DFT (r2SCAN) run on PdCr(011) slab (Cmcm, no. 63) finished: surface energy = 1.64 J/m²
DFT (r2SCAN) run on Sc2Pt2In (P4/mbm), (100) surface, ending in half a plane of In over Pt finished: outward relaxation of surface In atoms relative to the slab center = -0.12 Å
DFT (r2SCAN) run on V₂KIO₈ (C2/m, no. 12) finished: electron occupation of the 2p subshell per oxygen atom = 4.8, barycentre of the filled part of the O 2p band referenced to the valence band edge Ev = -3.09 eV
DFT (r2SCAN) run on NiMn₄Zr₅ (P4/mmm, no. 123) finished: net magnetization = 0.036 T, DOS spin polarization at EF = -3 %
DFT (r2SCAN) run on Zn₂Cu₇Mg₃ (R3̄m, no. 166) finished: shortest Cu–Cu bond length = 2.43 Å, shortest Cu–Zn bond length = 2.48 Å, shortest Mg–Cu bond length = 2.84 Å, shortest Mg–Zn bond length = 2.86 Å
r2SCAN shifted to the HSE06 gap run on Pd₃MgO₆ (Cmmm, no. 65) finished: refractive index along the a axis at 589 nm = 3.61, refractive index nb at 589 nm = 3.66, RI at 589 nm (along c) = 3.32
hybrid DFT (HSE06) run on VRhO₄ (P4₃, no. 78) finished: theoretical E_gap = 1.61 eV
r2SCAN+U run on LaV(PO4)2 (C2/m) finished: avg. Bader vol. (La) = 18.2 Å3, avg. Bader vol. (V) = 8.0 Å3, avg. Bader vol. (P) = 2.7 Å3, avg. Bader vol. (O) = 15.0 Å3
DFT (r2SCAN) run on ZnPd₂Mg₆ (P3̄m1, no. 164) finished: electronic density of states at the Fermi level N(EF) = 0.28 per eV per atom
r2SCAN+U run on Mn2P4O13 (C2221) finished: avg. Bader vol. (Mn) = 8.3 Å3, avg. Bader vol. (P) = 2.8 Å3, avg. Bader vol. (O) = 15.0 Å3
DFT (r2SCAN) run on HfCa₂O₄ (Pbam, no. 55) finished: hole Fröhlich mass = 3.2 m₀, Fröhlich-model mass m* of conduction electrons = 0.75 m₀
r2SCAN+U+rVV10 run on FeTlCsBr₄ (P2₁/m, no. 11) finished: zz component of the Cs electric-field-gradient tensor in its principal axis system = 3.26 ×10²¹ V/m², asymmetry parameter of the electric field gradient at Cs = 0.51, magnitude of CQ(Cs) = 0.271 MHz, maximum cesium nuclear quadrupole resonance (NQR) frequency = 0.056 MHz, zz component of the Tl electric-field-gradient tensor in its principal axis system = 7.16 ×10²¹ V/m², asymmetry parameter of the electric field gradient at Tl = 0.49